Calculated properties

orthorhombic MgSiN2 (space group Pna21) by r2SCAN -> theoretical energy band gap 4.76 eV [observed: band gap 5.6 eV (X-ray emission and absorption)]
Ce$_3$CuGeS$_7$ (space group P6$_3$) by r2SCAN -> theoretical logarithmic volume derivative of the minimum direct bandgap 1.35 eV, relative change in magnetic moment per unit volumetric strain, (dM/M)/(dV/V) 0.18, incompressibility K 63.6 GPa